Computed values

LiCaFeN$_2$ (P2$_1$/c) by r²SCAN -> magnetic moment 0.00 μB/formula unit
VO$_2$At (Cmcm) by GGA-PBEsol (remark: another spin order may be lower) -> magnetic moment 0.93 μB/formula unit
V3Mo3Ni2 (R32) by LDA -> total magnetic moment 0.00 μB per formula unit
CaTiTa$_3$V$_2$Co$_2$Ru$_4$Sb$_7$ (R3m) by GGA-PBEsol -> magnetic moment per formula unit 0.00 μB